{"formula": "HfTiSi2", "sg": "Pmmm", "xc": "r2SCAN", "unit-cell volume [Å³]": 63.47, "number of formula units Z": 1}
{"formula": "HfZr2Sb3", "sg": "Cmcm", "xc": "r2SCAN", "conventional cell volume (Z = 4) [Å³]": 563.5}
{"formula": "Li2CdSiSeS2Te", "sg": "P1", "xc": "PBEsol", "cell volume V (8 atoms) [Å³]": 183.7}
{"formula": "Co6Pd", "sg": "I4/mmm", "xc": "PET-OMat-S (machine-learned potential)", "unit cell volume (14 atoms) [Å³]": 161.7}
{"formula": "Cu8SiGe", "sg": "P4/m", "xc": "r2SCAN-L", "unit cell volume [Å³]": 121.7, "number of atoms in the cell": 10}
{"formula": "CrCo2Ni2", "sg": "C2/m", "xc": "MEAM (force field)", "volume of the unit cell [Å³]": 111.1, "number of atoms in the cell": 10}
{"formula": "Mo2Co", "sg": "I4/mcm", "xc": "PET-OMat-S (machine-learned potential)", "volume of the conventional unit cell (Z = 4) [Å³]": 167.8}
{"formula": "Y3GeN2", "sg": "P63/mmc", "xc": "r2SCAN+rVV10", "unit cell volume [Å³]": 210.0, "number of formula units Z": 2, "volume per atom [Å³]": 17.50}
{"formula": "HfSi4C5", "sg": "P3m1", "xc": "PBEsol", "unit-cell volume [Å³]": 113.5, "number of atoms in the cell": 10}
{"formula": "Sn2GeC", "sg": "P-4m2", "xc": "PBEsol", "volume of the conventional unit cell [Å³]": 86.54, "number of atoms in the cell": 4, "volume per atom [Å³]": 21.64}
{"formula": "Ba3MgSn2", "sg": "Ibam", "xc": "r2SCAN", "cell volume (24 atoms) [Å³]": 972.0, "volume per atom [Å³]": 40.50}
{"formula": "orthorhombic perovskite lanthanum chromite", "xc": "r2SCAN", "unit cell volume [Å³]": 234.8, "number of atoms in the cell": 20, "volume per atom [Å³]": 11.74}
{"formula": "Lu(OH)Cl2", "sg": "P21/m", "xc": "r2SCAN+D4", "unit cell volume [Å³]": 168.1, "number of formula units Z": 2, "volume per atom [Å³]": 16.81}
{"formula": "ZrSn2PtS8", "sg": "P3m1", "xc": "r2SCAN+rVV10", "unit cell volume (12 atoms) [Å³]": 262.1}
{"formula": "La3CuN", "sg": "P4/mbm", "xc": "r2SCAN+rVV10", "volume of the conventional unit cell (Z = 2) [Å³]": 246.5, "volume per atom [Å³]": 24.65}
{"formula": "La2TbTiO6", "sg": "Cmc21", "xc": "r2SCAN+U", "unit-cell volume [Å³]": 613.6, "number of formula units Z": 4}
{"formula": "CrTiNb8O7", "sg": "P4/mmm", "xc": "r2SCAN", "unit cell volume [Å³]": 221.5, "number of formula units Z": 1, "volume per atom [Å³]": 13.03}
{"formula": "AuSn2", "sg": "R-3m", "xc": "r2SCAN+rVV10", "cell volume (hexagonal axes) [Å³]": 221.7, "number of atoms in the cell": 9}
{"formula": "In4B4P2Sb5As", "sg": "Fmm2", "xc": "PBEsol", "unit cell volume (Z = 4) [Å³]": 1439, "volume per atom [Å³]": 22.49}
{"formula": "wurtzite SiGe", "xc": "GFN1-xTB (tight binding)", "conventional cell volume [Å³]": 92.62, "number of formula units Z": 2}
{"formula": "Lu4SnC2Bi", "sg": "P-6m2", "xc": "HSE06", "unit cell volume (8 atoms) [Å³]": 167.8}
{"formula": "TiMoC", "sg": "R3m", "xc": "PBEsol", "volume of the unit cell (hexagonal axes, Z = 3) [Å³]": 111.9}
{"formula": "half-Heusler NbCoSb", "xc": "PBE", "cell volume V (Z = 4) [Å³]": 213.1}
{"formula": "Cd3ZnSeTe3", "sg": "P3m1", "xc": "r2SCAN", "unit-cell volume (8 atoms) [Å³]": 256.2}
{"formula": "BaMg2Ag2Sn2", "sg": "R-3m", "xc": "r2SCAN", "unit-cell volume (hexagonal axes) [Å³]": 539.1, "number of formula units Z": 3}
{"formula": "MgBeHg2Te4", "sg": "P3m1", "xc": "HSE06", "unit-cell volume [Å³]": 253.4, "number of atoms in the cell": 8}
{"formula": "CsSbN2", "sg": "Fd-3m", "xc": "r2SCAN", "volume of the unit cell [Å³]": 704.2, "number of atoms in the cell": 32, "volume per atom [Å³]": 22.01}
{"formula": "AlB2As3", "sg": "P-3m1", "xc": "LDA", "cell volume V (Z = 2) [Å³]": 189.0}
{"formula": "GeSiC2", "sg": "P-6m2", "xc": "PBE+D3", "unit-cell volume [Å³]": 62.46, "number of formula units Z": 1}
{"formula": "Cd2AsI", "sg": "R3m", "xc": "PET-OMat-S (machine-learned potential)", "unit-cell volume (hexagonal axes, Z = 3) [Å³]": 429.3}
{"formula": "Cd2AsBr", "sg": "R-3m", "xc": "LDA", "cell volume (hexagonal axes) [Å³]": 282.6, "number of atoms in the cell": 12}
{"formula": "OsNi2Si", "sg": "Fm-3m", "xc": "PBE", "volume of the unit cell (16 atoms) [Å³]": 192.7}